Simulation summary

Hf2ZrNi4Ge2Si2 [Immm] by HSE -> unit cell volume 314.6 Å³, number of formula units Z 2
HfSi2N4 [#14] by r²SCAN -> volume of the unit cell (Z = 8) 621.0 Å³
NbWS4 [P2/m] by rev-vdW-DF2 -> cell volume (Z = 1) 111.7 Å³
YV2Co10 intermetallic [#71] by r²SCAN -> unit cell volume (Z = 2) 320.8 Å³
YInV2O8 (yttrium indium vanadium oxide) [#119] by HSE -> volume of the conventional unit cell 304.8 Å³, number of formula units Z 2
Ge3N4 [#220] by r²SCAN -> unit cell volume 315.3 Å³, number of formula units Z 4
CoPdPt2Ni4Ge2Si2 [#107] by mBEEF -> conventional cell volume (24 atoms) 297.0 Å³
Zn2HgSe3 (zinc mercury selenide) [#1] by PET-OMat-S+D3(BJ) (machine-learned potential) -> unit cell volume 266.0 Å³, number of atoms in the cell 12
YMgNi2Ga2 intermetallic [#164] by r²SCAN -> volume of the unit cell (Z = 1) 99.60 Å³
GaAl2P2As [P3m1] by r²SCAN -> volume of the conventional unit cell (Z = 1) 127.1 Å³
β-GeS2 [P21/c] by HSE06+D3 -> unit-cell volume (Z = 16) 1185 Å³
Na5InS4 (sodium indium sulfide) [#11] by GGA-PBEsol -> unit cell volume (20 atoms) 457.9 Å³
HfTiGa2As2 (hafnium titanium gallium arsenide) [#5] by r²SCAN -> unit cell volume 202.1 Å³, number of atoms in the cell 12, volume per atom 16.84 Å³
TlBi2AuTe4 [R-3m] by r²SCAN+rVV10 -> conventional cell volume (hexagonal axes, Z = 3) 751.2 Å³, volume per atom 31.30 Å³
Nb4B2SnS [P-6m2] by HSE -> volume of the unit cell (8 atoms) 120.6 Å³, volume per atom 15.07 Å³
Sr3CaN2F2 [#166] by r²SCAN -> unit-cell volume (hexagonal axes) 868.8 Å³, number of atoms in the cell 48, volume per atom 18.10 Å³
Cd4SeTe3 [#9] by GGA-PBEsol -> unit cell volume 1045 Å³, number of atoms in the cell 32
Pb4SnTe5 (lead tin telluride) [#139] by revTPSS -> cell volume 673.8 Å³, number of atoms in the cell 20
PbMnO3 (lead manganese oxide) [#148] by r²SCAN -> unit cell volume (hexagonal axes, 30 atoms) 473.4 Å³, volume per atom 15.78 Å³
MgZrIrNi intermetallic [#216] by r²SCAN -> cell volume V (16 atoms) 252.3 Å³
CaAl2O4 [P6322] by GGA-PBEsol -> unit-cell volume (14 atoms) 185.7 Å³
In2TeS [Ima2] by GGA-PBE -> cell volume V 488.2 Å³, number of atoms in the cell 16, volume per atom 30.51 Å³
Rb2CaThO4 (rubidium calcium thorium oxide) [#10] by PET-OMat-S (machine-learned potential) -> unit-cell volume (8 atoms) 151.3 Å³
GeTe3 [C2/m] by r²SCAN+rVV10 -> conventional cell volume 464.0 Å³, number of atoms in the cell 16
Li2CaGa [Fm-3m] by GGA-PBEsol -> cell volume V (Z = 4) 308.3 Å³
InScAl2N4 (indium scandium aluminum nitride) [#156] by GGA-PBE -> conventional cell volume 103.5 Å³, number of atoms in the cell 8, volume per atom 12.94 Å³
LaY5C3Se3 [Cm] by GGA-PBEsol -> conventional cell volume 485.8 Å³, number of atoms in the cell 24
Sc2Re3Fe intermetallic [#194] by r²SCAN -> cell volume 198.5 Å³, number of formula units Z 2
Hg2Cd2Se3Te [#6] by Stillinger-Weber (force field) -> unit-cell volume (8 atoms) 234.9 Å³
LaCuOS [#129] by PET-OMAD-S+D3(BJ) (machine-learned potential) (remark: doubtful: it relaxed to a cell whose proportions differ from the given one's by over 8%) -> cell volume V (Z = 2) 124.6 Å³
YAgGa intermetallic [#44] by r²SCAN -> unit cell volume 250.9 Å³, number of formula units Z 4
ScRhCuAu intermetallic [#47] by r²SCAN -> cell volume (4 atoms) 60.88 Å³